r2SCAN+rVV10 run on TiAs [P6₃/mmc, hexagonal] finished: cell volume V (Z = 4) = 137.0 Å³
r²SCAN run on Tl₂HgGeTe₄ [I-42m, tetragonal] finished: cell volume V = 525.9 Å³, number of formula units Z = 2
PET-OMat-S (machine-learned potential) run on MgScCo₂Ni₂ [Imm2, orthorhombic] finished: volume of the conventional unit cell = 160.5 Å³, number of formula units Z = 2
r2SCAN+D4 run on In₅P₃AsSb [R3m, rhombohedral] finished: conventional cell volume (hexagonal axes) = 833.6 Å³, number of formula units Z = 3
r2SCAN+rVV10 run on ZrMoSe₂Te₂ [P3m1, trigonal] finished: unit cell volume (Z = 1) = 150.9 Å³
PET-OMat-S (machine-learned potential) run on TiTaHfAl9 [Fmm2] finished: cell volume V = 784.8 Å³, number of atoms in the cell = 48, volume per atom = 16.35 Å³
GGA-PBEsol run on CaGe2 [Cmmm] finished: cell volume = 137.5 Å³, number of formula units Z = 2
r²SCAN run on CsKF₂ [Fd-3m, cubic] finished: cell volume V = 1456 Å³, number of formula units Z = 16, volume per atom = 22.75 Å³
PBEsol+U run on GdOF [Cmme] finished: volume of the conventional unit cell (12 atoms) = 145.0 Å³
MACE-MPA-0 (machine-learned potential) run on ordered Ga₀.₅Sc₀.₅N [P-6m2, hexagonal] finished: unit cell volume = 49.69 Å³, number of atoms in the cell = 4
GGA-PBE run on LiAsF₆ [R-3, rhombohedral] (remark: doubtful) finished: unit-cell volume (hexagonal axes) = 307.5 Å³, number of formula units Z = 3
GGA-PBEsol run on Sc2CoSi2 [C2/m] finished: unit-cell volume = 313.2 Å³, number of atoms in the cell = 20